DFT results

Bi3Po2Te2 (R-3m), start: r²SCAN by G0W0 from r²SCAN -> hot-electron lifetime at 2 eV (G0W0) 5.2 fs, mean free path for inelastic scattering of 2 eV electrons at the G0W0 level 3.7 nm, G0W0 hole lifetime at 2 eV 13.4 fs, inelastic mean free path (IMFP) of 2 eV holes from G₀W₀ 10.3 nm, mean free path for inelastic scattering of 5 eV electrons at the G0W0 level 2.8 nm
BaGaSi5 (Pnma), start: r²SCAN by G0W0 from r²SCAN -> hot-electron lifetime at 2 eV (G0W0) 13.4 fs, mean free path for inelastic scattering of 2 eV electrons at the G0W0 level 5.5 nm, mean free path for inelastic scattering of 5 eV electrons at the G0W0 level 1.3 nm